* Sr₁₆Ge₁₅TaO₄₈ in Fm-3m, #225: r2SCANh magnetic moment 0.00 μB/formula unit
* intermetallic Cu₁₅Au₄Ga in P4/mmm, #123: r2SCAN meta-GGA magnetic moment 0.00 μB per formula unit